r2SCAN gives LuTaN<sub>2</sub> (space group P6<sub>3</sub>/mmc) a unit cell volume of 92.40 Å³ and a number of formula units Z of 2.